Simulation summary

Cs₂F₅NaOZr (I4mm, #107)
functional: r2SCAN
formation energy relative to the convex hull: 11 meV atom⁻¹
cohesive energy: 4.91 eV/atom
theoretical density: 4.56 g/cc

CsMn2F6 (Imma)
functional: r²SCAN+U
formation energy relative to the convex hull: 0.0 meV atom⁻¹
theoretical density: 3.97 g/cc

FGdO₃Se (P1̄, #2)
functional: r2SCAN
formation energy relative to the convex hull: 26 meV atom⁻¹
cohesive energy: 5.17 eV/atom
theoretical density: 4.93 g/cc

Cr₂LaMo₂O₁₂Sr₃ (Pm, #6)
functional: r²SCAN+U
formation energy relative to the convex hull: 15 meV atom⁻¹
theoretical density: 6.07 g/cc

AlCa₂Pd (R3m, #160)
functional: r²SCAN+rVV10
formation energy relative to the convex hull: 90 meV atom⁻¹
cohesive energy: 3.63 eV/atom
theoretical density: 3.03 g/cc

CeK₂Se₄Y (P2/m, #10)
functional: r²SCAN+rVV10
formation energy relative to the convex hull: 6 meV atom⁻¹
cohesive energy: 4.71 eV/atom
theoretical density: 4.33 g/cc

Ac₂CuS₅Sb (Cmc2₁, #36)
functional: r2SCAN
formation energy relative to the convex hull: 22 meV atom⁻¹
cohesive energy: 4.67 eV/atom
theoretical density: 6.21 g/cc
energy of formation including the spin-orbit interaction: -1.524 eV/atom

CdGeNa₂Se₄ (C2, #5)
functional: r²SCAN+rVV10
formation energy relative to the convex hull: 20 meV atom⁻¹
cohesive energy: 3.14 eV/atom
theoretical density: 4.38 g/cc